Computed values

r²SCAN run on NbMoIr6 intermetallic (No. 187), uniaxially strained by +0.8% along [1-100] finished: mean ε_trans = -0.184 %